Ce2F4S (#166) | r2SCAN+U shifted to the HSE06 gap | long-wavelength refractive index 1.87 | electronic dielectric constant 3.49 | 589 nm refractive index 1.90 | Δn (long-wavelength limit) 0.008 | birefringence value (Δn) at λ = 589 nm 0.008 | Abbe number 41
AlBaF6Li (#149), neutral V_F, 27-atom cell, from the pure elements | DFT (PBEsol) | formation enthalpy 6.63 eV
Mn4SnTi5 (#123) | r2SCAN meta-GGA | nearest-neighbour bond length d(Ti–Mn) 2.63 Å | nearest-neighbour bond length d(Ti–Sn) 2.91 Å
V3W3Sn2 (R32), 119Sn Mössbauer spectrum | r2SCAN meta-GGA | chemical isomer shift of tin relative to SnO2 or CaSnO3 1.27 mm/s | Mössbauer quadrupole splitting of tin -0.11 mm/s | zz component of the Sn electric-field-gradient tensor in its principal axis system 1.37 ×10²¹ V/m² | Sn-site field-gradient asymmetry parameter 0.00